crystal & space group & functional & density [g/cm3] & mean nearest-neighbour distance [Å] & lattice parameter a [Å] & cell parameter along the c axis [Å] & average distance from the V site to its 14 nearest neighbors [Å] \\
\hline
V6W & R-3 & r2SCAN meta-GGA & 8.477 & 2.563 & 11.22 & 2.640 & 2.779 \\